anatase TiO2 (space group I41/amd) was studied in Buckingham (force field), where its conventional cell volume equals 136.0 Å³ and its number of atoms in the cell equals 12. Within PET-OMat-S (machine-learned potential), orthorhombic ordered InP0.25Sb0.75 (space group Amm2) is found to have a conventional cell volume (16 atoms) of 541.7 Å³. hexagonal PdCu47Ge6 (space group P-6) was studied in r²SCAN, where its conventional cell volume equals 642.6 Å³ and its number of atoms in the cell equals 54. tetragonal Ta5IrGa2 (space group I4/mcm) was studied in r²SCAN, where its conventional cell volume equals 540.2 Å³ and its number of formula units Z equals 4. Within B3LYP, tetragonal BeO (space group I4/m) is found to have a conventional cell volume (Z = 8) of 128.4 Å³. LiY3O3N (space group Pm-3m) was studied in r²SCAN, where its conventional cell volume equals 105.6 Å³ and its number of atoms in the cell equals 8. Within r2SCAN+D3, orthorhombic NaOH (space group Imm2) is found to have a conventional cell volume (Z = 2) of 56.88 Å³. Within PET-OMat-S (machine-learned potential), hexagonal AlSbO4 (space group P63mc) is found to have a conventional cell volume (12 atoms) of 288.3 Å³ and a volume per atom of 24.02 Å³. Within GGA-PBE, orthorhombic Fe2MnSn (space group Cmcm) is found to have a conventional cell volume of 225.8 Å³ and a number of formula units Z of 4. ScZr2NiCu2Al3 (space group Amm2) was studied in r²SCAN, where its conventional cell volume (Z = 2) equals 292.9 Å³. Within GGA-PBEsol, cubic La3Cu4Ge4 (space group I-43m) is found to have a conventional cell volume of 431.0 Å³ and a number of atoms in the cell of 22. Within r2SCANh, CaZnOS (space group R3m) is found to have a conventional cell volume (hexagonal axes, Z = 3) of 212.2 Å³. Within GGA-PBEsol, monoclinic InAu5Sb2 (space group P21/m) is found to have a conventional cell volume of 342.0 Å³, a number of atoms in the cell of 16 and a volume per atom of 21.38 Å³. hexagonal Sc6CuSe2 (space group P-62m) was studied in GGA-PBEsol, where its conventional cell volume equals 172.3 Å³ and its number of formula units Z equals 1. monoclinic Sb3Te2 (space group C2/m) was studied in GGA-PBEsol, where its conventional cell volume (Z = 2) equals 305.1 Å³ and its volume per atom equals 30.51 Å³. Within PBE+U, RbSrFeO3 (space group Cmce) is found to have a conventional cell volume (48 atoms) of 843.8 Å³. Within vdW-DF3-opt1, Sr6NiPt (space group P312) is found to have a conventional cell volume of 314.3 Å³ and a number of formula units Z of 1. Within r²SCAN, monoclinic Ca2PdRh3Ge2P2 (space group C2) is found to have a conventional cell volume of 339.1 Å³ and a number of formula units Z of 2. Within DFT-LDA, cubic ordered Al0.25Ga0.75Te (space group Pm-3m) is found to have a conventional cell volume of 192.2 Å³ and a number of atoms in the cell of 8. Within r²SCAN, cubic Ba2RuAlO6 (space group Fm-3m) (remark: not the ground state) is found to have a conventional cell volume of 492.6 Å³, a number of atoms in the cell of 40 and a volume per atom of 12.31 Å³. Within r²SCAN, trigonal La2PF2 (space group P-3m1) is found to have a conventional cell volume of 104.5 Å³ and a number of formula units Z of 1. tetragonal K2Na2SeTe (space group P4mm) was studied in HSE, where its conventional cell volume equals 192.5 Å³ and its number of atoms in the cell equals 6. Within HSE, AgZn5 (space group P-62m) is found to have a conventional cell volume of 91.03 Å³, a number of atoms in the cell of 6 and a volume per atom of 15.17 Å³. Within r²SCAN, cubic Li2NiSi (space group F-43m) is found to have a conventional cell volume (16 atoms) of 182.1 Å³. Within r²SCAN, Ni3GaSn5 (space group C2/m) is found to have a conventional cell volume (36 atoms) of 755.6 Å³. Within MACE-MPA-0 (machine-learned potential), hexagonal KTaO2 (space group P63/mmc) is found to have a conventional cell volume (8 atoms) of 103.4 Å³. tetragonal GeHfO3 (space group P4mm) was studied in optB88-vdW, where its conventional cell volume equals 69.84 Å³ and its number of formula units Z equals 1. tetragonal MnAu2 (space group I4/mmm) was studied in CHGNet 0.3.0 (machine-learned potential), where its conventional cell volume (Z = 2) equals 102.6 Å³. Within r²SCAN, orthorhombic La2N3H3 (space group Fddd) is found to have a conventional cell volume (128 atoms) of 1871 Å³ and a volume per atom of 14.62 Å³. monoclinic C12H15N3O7S (space group P21) was studied in r2SCAN+rVV10, where its conventional cell volume (Z = 2) equals 677.9 Å³. Within OFR2, monoclinic InGaAl2N3As (space group Pm) is found to have a conventional cell volume of 114.2 Å³ and a number of formula units Z of 1. Sc3Pt2In (space group P4/mmm) was studied in HSE, where its conventional cell volume (Z = 1) equals 116.6 Å³.